First-principles data

rhombohedral CaIn2GeCl6 (space group R3) was studied in DFT (r2SCAN), where its theoretical direct band gap equals 3.745 eV. Hole transport in kyawthuite (bismuth antimonate) was studied in r2SCAN+SOC, where its maximum S²σ/τ at room temperature equals 10 ×10¹⁰ W/(m K² s), its maximum S²σ/τ at 600 K equals 24 ×10¹⁰ W/(m K² s) and its maximum S²σ/τ at 900 K equals 31 ×10¹⁰ W/(m K² s). Within DFT (r2SCAN), rhombohedral Rh3S8 (space group R-3) is found to have an elastic stiffness constant C11 of 188 GPa, an elastic stiffness constant C12 of 66.8 GPa, an elastic stiffness constant C13 of 72.5 GPa, an elastic stiffness constant C33 of 169 GPa, an elastic stiffness constant C44 of 81.0 GPa and an elastic stiffness constant C14 of 16.0 GPa. Within DFT (r2SCAN), monoclinic Re8RuOs (space group Pm) is found to have a formation energy per atom of -0.05 eV atom⁻¹. PaNb3O10 (space group P6mm) was studied in r2SCAN+rVV10, where its density equals 5.89 g/cm^3, its formation energy ΔEcp relative to the most competing phases equals 68 meV per atom and its cohesive energy Ec equals 7.08 eV atom⁻¹. CaZrSe3 (space group Pnma) was studied in DFT (r2SCAN), where its magnetic moment per atom equals 0.00 μB per atom. MnAl12 (space group Im-3) (+1.5% uniaxial strain along [111]) was studied in DFT-LDA, where its density of states within about 0.4 eV of the Fermi energy equals 0.304 states/eV per atom. Within DFT (r2SCAN), Hf3TiSb2P2 (space group P3m1) is found to have a colour parameter L* of 72, a CIELAB a* (+ red, − green) of 1, a yellowness (b*) of 1 and a C* of 1. orthorhombic LaNbN2 (space group Pnma) was studied in DFT (r2SCAN), where its unscreened Drude plasma energy equals 3.05 eV, its minimum unscreened plasma energy over polarizations equals 2.39 eV, its energy of the lowest plasmon mode equals 2.65 eV, its width of the transparency window above the plasmon equals 0.00 eV, its solar absorptance of an opaque sample equals 52 % and its luminous transmittance T_lum for a 10 nm thin film equals 45 %. Within r2SCAN+rVV10, cubic CsRb2Bi (space group Fm-3m) is found to have a one-dimensional r.m.s. amplitude of vibration of cesium atoms at 298 K of 0.272 Å, a one-dimensional r.m.s. amplitude of vibration of rubidium atoms at 298 K of 0.200 Å and a one-dimensional r.m.s. amplitude of vibration of bismuth atoms at 298 K of 0.166 Å. Within DFT (r2SCAN), monoclinic Er2MoO5 (space group C2/m) is found to have a density of 8.25 g/cm^3 and a formation energy ΔEcp relative to the most competing phases of 11 meV per atom. Within r2SCAN+SOC, triclinic Co5Ni2Rh2 (space group P-1) is found to have a magnetocrystalline anisotropy constant of 0.29 MJ/m³, a magnetic anisotropy ΔE of 0.027 meV per magnetic atom, a μ₀H_K of 0.51 T, a magnetic hardness parameter κ of 0.42, an upper bound on (BH)_max of 376 kJ/m³ and a spin contribution to the magnetization of 1.43 T. tetragonal LuB2C2 (space group P4/mbm) was studied in DFT (r2SCAN), where its colour parameter L* equals 63, its CIELAB a* (+ red, − green) equals 13, its yellowness (b*) equals 15 and its C* equals 20. orthorhombic Co3NiAu2Cu2N2 (space group Fmmm) was studied in DFT (PBEsol), where its cell volume per atom equals 11.0 Å³ per atom. Within DFT (PBEsol), tetragonal RbKSnCl6 (space group I-4) is found to have a lowest optical-branch frequency at the BZ center (negative for an imaginary mode) of 23.33 cm-1, a one-third of the trace of the high-frequency dielectric tensor of 2.945 and a long-wavelength index of refraction (isotropic average) of 1.716. Within DFT (r2SCAN), Ni6ZnAl (space group P-6m2) is found to have a magnetic moment at the Al site of -0.03 μB.